r²SCAN+rVV10 with HSE06 band edges run on Al2Mg2Se5 (#164), Al-on-Mg antisite, growth conditions most conducive to defect formation (remark: further charges may be stable) finished: defect formation energy at mid-gap = -0.30 eV
r²SCAN with HSE06 band edges run on AlGaCu2Se4 (#121), Se vacancy, growth conditions most conducive to defect formation finished: defect formation energy at mid-gap = 2.27 eV